First-principles data

tetragonal germanium dioxide (110)/yttrium fluoride (010) by r²SCAN+rVV10 with HSE06 band edges → Ev(GeO2) - Ev(YF3) 2.74 eV, Ec(GeO2) - Ec(YF3) -3.82 eV
NiPd6Cu in No. 123 by r²SCAN + spin-orbit coupling → nickel orbital moment m_orb for S ∥ c 0.078 μB, orbital magnetic moment of nickel with spins along the a axis 0.095 μB